Computed values

crystal; symmetry; method; remark; magnetic moment [μB per formula unit]
trigonal Nb3Fe8Zn; P3m1; r²SCAN; -; 0.00
orthorhombic Ca2Pd4Ge3; Cmcm; r²SCAN; -; 0.00
helvine (Be3Mn4Si3O12S); -; r²SCAN; in its own antiferromagnetic order; 0.00
Y3Co2Ni; P4/mmm; HSE; -; 1.31
tetragonal barium hydride iodide; P4/nmm; r2SCAN+rVV10; -; 0.00
orthorhombic TaW3B4; Imm2; r²SCAN; -; 0.00
rhombohedral Ba4YPd3O12; R-3m; r²SCAN; -; 0.99
NpPd2Si2; I4/mmm; r²SCAN; not the ground state; 3.99